Simulation summary

Crystal  Space group  Theory  Result
CsCl-type YZn  -  WC  volume of the unit cell 43.51 Å³; number of atoms in the cell 2
Cu6ZnFe2Ge3S12  I-4  r²SCAN  volume of the unit cell (Z = 2) 885.1 Å³; volume per atom 18.44 Å³
Cu2ZnCl4  I-42m  GGA-PBEsol  volume of the unit cell 294.5 Å³; number of atoms in the cell 14
Ta2Nb2Mn  I4/mmm  PET-OMat-S (machine-learned potential)  volume of the unit cell 167.0 Å³; number of formula units Z 2